MgGaAlTe2Se2 (space group C2) by r²SCAN -> r2SCAN gap without SOC 2.06 eV
BiAm3Sn4O14 (space group R-3m) by r²SCAN -> computed energy band gap 0.5 eV
WNi3Cd2 (space group P4/mmm) by MS0 -> density of electronic states g(E) within roughly 0.2 eV on either side of the Fermi level 0.563 states/eV per atom
half-Heusler TiPdGe, (110) biaxial strain, ε = -1.5% by PET-OMat-S (machine-learned potential) (remark: without LO-TO splitting) -> highest optical phonon frequency at Γ 254 cm^-1
Ca4BiTeSBr (space group I-4m2) by BEEF-vdW -> V/N 31 Å^3/atom
CaRuAs (space group P4/nmm), fixed BaRuAs cell by PBEsol+DMFT -> long-time d-shell moment in the paramagnet (maximum over sites) 0.089 Bohr magnetons, max. d-shell μ_inst 1.455 Bohr magnetons, quasiparticle mass enhancement 1.083
Pt4Ag4Ga (space group C2/m) by revTPSS -> V/N 16 Å^3/atom
Ir2VAl (space group P4/mmm) by r²SCAN -> absolute value of eQV_zz/h at the aluminum nucleus 1.73 MHz, highest NQR transition frequency for Al 0.519 MHz
Mg0.25Cd0.75Se (space group P6_3mc), randomly mixed alloy by r²SCAN+rVV10 -> average nearest-neighbor distance d(Cd–Se) 2.64 angstrom, average nearest-neighbor distance d(Mg–Se) 2.57 angstrom
Gd6IrO12 (space group R-3), neutral O vacancy defect (v(O)), 18f position, fractional coordinates 0.03, 0.22, 0.4, oxygen-rich environment by r²SCAN -> formation energy before geometry optimization 4.94 eV
Fe3RhPd4 (space group Pmma) by r²SCAN -> unscreened plasma frequency 4.41 eV, root mean square (RMS) electron velocity on the Fermi surface 4.39 ×10⁵ m/s, product of electrical resistivity ρ and carrier mean free path λ 14.1 ×10⁻¹⁶ Ω m², lowest plasma frequency ωp 4.20 eV, largest intraband plasma frequency 4.67 eV, product of resistivity and electron mean free path along the most favourable axis 12.9 ×10⁻¹⁶ Ω m²
CsK2Au3Sb2 (space group R-3m), (0001) slab by r²SCAN+rVV10 -> E_surf 0.3 J/m^2
thallium tetrathiophosphate (Tl3PS4) (space group Pnma) by vdW-DF3-opt2 -> computed smallest direct band-gap energy Eg,dir 1.84 eV; vs lab value: band gap = 2.2 eV (from P K emission and absorption edges, error 0.3 eV, X-ray emission and absorption)
FeRuP (space group P4/nmm) by r²SCAN -> V/N 12 Å^3/atom
bismuth disulfide (BiS2) (space group C2/m), (110) slab, outermost layer Bi, subsurface S by r²SCAN+rVV10 -> Δz of surface Bi (positive away from the slab center) -0.17 angstrom
CrWN2 (space group Pmm2), +1.6% biaxial strain in the (001) plane, other dimensions held by r²SCAN+rVV10 -> computed energy band gap 0.0 eV
rock-salt SrS (space group Fm-3m) by r²SCAN and r²SCAN+rVV10 -> low-frequency dielectric constant 10; vs lab value: static permittivity = 9.4
LaSbS2Br2 (space group P21/c), Sb on La's site, site 4e at 0.38 0.62 0.26 by r²SCAN+rVV10 with HSE06 band edges (remark: further charges may be stable) -> number of unpaired spins in charge state 0 0.00, number of unpaired spins in charge state -1 1, number of unpaired spins in charge state -2 0.00
NbVO5 (space group P4/nmm), at 6 GPa by HSE06 -> ΔV/V -6.009 %
indium(II) selenide (InSe) (space group Pnnm) by HSE06 -> computed smallest direct band-gap energy Eg,dir 1.86 eV, computed band gap including spin-orbit coupling 1.17 eV; vs lab value: InSe (hexagonal layered): smallest direct gap = 1.4 eV; InSe (phase not stated): band gap = 1.32 eV (0 K)
Cs2Ni2W3O12 (space group P2_13) by r²SCAN -> formation energy from the elements -2.1 eV atom⁻¹
sphalerite-type cadmium(II) telluride, vacancy-I pair (v(Cd)–I(Te)) by r²SCAN -> lowest obtained energy ΔE_min at 5.44 Å defect spacing and charge -1, measured from the closest-pair configuration 0.37 eV
Ni6BiSb (space group Cmmm) by GGA-PBEsol -> longitudinal sound velocity vl (polycrystalline) 4.681 km/s, transverse acoustic velocity vT in polycrystalline form 2.092 km/s, Debye temperature ΘD from the average sound velocity 299.7 K
alpha-strontium carbodiimide, conduction electrons by HSE06+SOC -> S (600 K, doping 1e+18 cm⁻³) -534 μV/K, S (600 K, doping 1e+19 cm⁻³) -337 μV/K, S (600 K, doping 1e+20 cm⁻³) -154 μV/K, S (600 K, doping 1e+21 cm⁻³) -41 μV/K